First-principles data

Within rigid-ion Morse (force field), LiNbO3-type ZnTiO3 is found to have a unit cell volume (hexagonal axes, 30 atoms) of 303.5 Å³ and a volume per atom of 10.12 Å³.
Within revPBE, InGaN2 (P3m1) is found to have a unit cell volume of 56.96 Å³ and a number of formula units Z of 1.
Within DFT (PBEsol), hexagonal V5Si3 is found to have a unit cell volume of 205.8 Å³ and a number of atoms in the cell of 16.
Zn4S3Te (No. 38) was studied in optB86b-vdW, where its unit-cell volume equals 350.0 Å³ and its number of formula units Z equals 2.
Within r2SCAN+U+rVV10, β-V2O5 (P21/m) is found to have a cell volume (Z = 2) of 155.8 Å³ and a volume per atom of 11.13 Å³.
Sr4S3 (No. 166) was studied in r2SCAN meta-GGA, where its unit cell volume (hexagonal axes, Z = 12) equals 2669 Å³ and its volume per atom equals 31.77 Å³.
HfZrO4 (Cmmm) was studied in HSE06 hybrid DFT, where its unit-cell volume (12 atoms) equals 150.9 Å³.
SrSnTi2O6 (No. 38) was studied in revPBE, where its cell volume (20 atoms) equals 261.2 Å³.
Within SCAN+rVV10, Mg3SOSe (No. 9) is found to have a unit cell volume of 456.3 Å³, a number of formula units Z of 4 and a volume per atom of 19.01 Å³.
Within HSE06 hybrid DFT, ordered In0.5Ga0.5As0.5P0.5 (No. 9) is found to have a volume of the unit cell of 386.6 Å³ and a number of atoms in the cell of 16.
Within r2SCAN+rVV10, CsSc13In12Hf5Se36 (No. 10) is found to have a volume of the conventional unit cell (Z = 1) of 1842 Å³.
Within PET-OMat-S (machine-learned potential), Nb2Ru3Ge2 (No. 160) is found to have a volume of the unit cell (hexagonal axes, 21 atoms) of 340.9 Å³.
GdNb4Ge (No. 63) was studied in r2SCAN meta-GGA, where its unit-cell volume equals 472.8 Å³ and its number of atoms in the cell equals 24.
Cs2BH4 (No. 156) was studied in r2SCAN+rVV10, where its unit cell volume equals 206.7 Å³, its number of formula units Z equals 1 and its volume per atom equals 29.53 Å³.
ZrCdZn2 (No. 216) was studied in DFT-LDA, where its volume of the conventional unit cell equals 266.9 Å³, its number of formula units Z equals 4 and its volume per atom equals 16.68 Å³.
Within rev-vdW-DF2, orthorhombic InS is found to have a cell volume of 189.7 Å³ and a number of atoms in the cell of 8.
Zr2Co3Ge (No. 194) was studied in DFT (PBE), where its volume of the unit cell (Z = 2) equals 171.6 Å³.
Within r2SCAN meta-GGA, NaB5C (No. 99) is found to have a unit cell volume of 66.92 Å³ and a number of atoms in the cell of 7.
HfZr2TiO8 (No. 2) was studied in SevenNet-l3i5+D3(BJ) (machine-learned potential), where its unit cell volume equals 147.7 Å³ and its number of formula units Z equals 1.
Within r2SCAN meta-GGA, Sn3Bi6Sb2As (No. 12) is found to have a unit-cell volume (Z = 2) of 740.8 Å³.
Within PBE+D3(BJ), ordered ZrS1.25Se0.75 (No. 6) is found to have a cell volume of 272.1 Å³, a number of atoms in the cell of 12 and a volume per atom of 22.68 Å³.
ScRu3Ga2 (Cmmm) was studied in r2SCAN meta-GGA, where its volume of the unit cell (Z = 2) equals 173.2 Å³.
La2Au4CdGe (No. 166) was studied in DFT (PBEsol), where its unit cell volume (hexagonal axes, Z = 3) equals 531.0 Å³.
Within MACE-MPA-0+D3(BJ) (machine-learned potential), Cs2KMoBr3Cl3 (Fmm2) is found to have a unit-cell volume of 1376 Å³, a number of atoms in the cell of 40 and a volume per atom of 34.39 Å³.